Formula  Space group  Method  Result
CrPuS3  No. 62  r²SCAN  unit cell volume 373.2 Å³; number of atoms in the cell 20
Mn4BC  I422  r²SCAN  cell volume V 100.8 Å³; number of formula units Z 2; volume per atom 8.397 Å³
BaBr3  No. 2  PBEsol  unit cell volume (8 atoms) 309.6 Å³
NiAuSn2Bi4  No. 11  r²SCAN+rVV10  unit cell volume (32 atoms) 850.6 Å³; volume per atom 26.58 Å³
CsSn  Cmcm  SevenNet-0 (machine-learned potential)  unit-cell volume 427.7 Å³; number of formula units Z 4
Co2CuIn2  I4/mmm  PET-OMat-S (machine-learned potential)  cell volume 153.0 Å³; number of atoms in the cell 10
RbPbF3  Pnma  r²SCAN  unit cell volume (20 atoms) 383.4 Å³
GaHf5N6  R-3m  r²SCAN  unit-cell volume (hexagonal axes, 36 atoms) 446.0 Å³
TbCuZn  No. 62  PBE  conventional cell volume 228.4 Å³; number of formula units Z 4
Hf2AgGa  No. 225  PET-MAD-S 1.6 (machine-learned potential)  unit cell volume 300.2 Å³; number of formula units Z 4
EuPd6Bi  Cmmm  PBEsol  cell volume 814.3 Å³; number of formula units Z 6
Ge2S5  No. 12  r²SCAN  conventional cell volume (14 atoms) 334.7 Å³; volume per atom 23.91 Å³
Sc2PS  C2/m  r²SCAN-L  cell volume V 145.6 Å³; number of atoms in the cell 8
RbVF4  No. 189  r²SCAN+U  unit cell volume 293.0 Å³; number of formula units Z 3
Ag3MnF6  No. 12  r²SCAN+U  unit cell volume (Z = 2) 319.4 Å³; volume per atom 15.97 Å³
MgHg2Cd2Te5  No. 119  r²SCAN+rVV10  unit cell volume (20 atoms) 688.0 Å³
DyYV2O8  I-4m2  r²SCAN  volume of the unit cell (Z = 2) 320.8 Å³; volume per atom 13.37 Å³
La2IrSi3  No. 191  r²SCAN  volume of the unit cell 260.9 Å³; number of atoms in the cell 12
VCu3  Pmmn  HSE06  unit cell volume 96.71 Å³; number of formula units Z 2
La4AsTe3  No. 65  HSE12s  unit cell volume (16 atoms) 524.8 Å³; volume per atom 32.80 Å³
Hf2GaC  No. 194  r²SCAN  volume of the unit cell 129.6 Å³; number of atoms in the cell 8
Li3YPt2  No. 164  r²SCAN  unit cell volume (Z = 1) 100.9 Å³; volume per atom 16.81 Å³
Sr3TeSe2  No. 164  r²SCAN+rVV10  volume of the unit cell (6 atoms) 195.1 Å³
Ni5O4(O2)  No. 166  r²SCAN  cell volume (hexagonal axes, Z = 3) 300.0 Å³